First-principles data

Li3Y2AlS6 (C2/m) | r2SCAN shifted to the HSE06 gap | refractive index along c* at a wavelength of 589 nm: 2.35 | n$_{a}$(589 nm): 2.49 | n$_{b}$(589 nm): 2.49